Simulation summary

| Formula | Space group | Theory | Elastic tensor component C11 [GPa] | Elastic tensor component C12 [GPa] | Elastic tensor component C13 [GPa] | Elastic tensor component C22 [GPa] | Elastic tensor component C23 [GPa] | Elastic tensor component C33 [GPa] |
|---|---|---|---|---|---|---|---|---|
| monoclinic C6H10CdCl4N2 | P21/c | r²SCAN+rVV10 | 43.5 | 21.3 | 23.8 | 28.0 | 20.2 | 32.5 |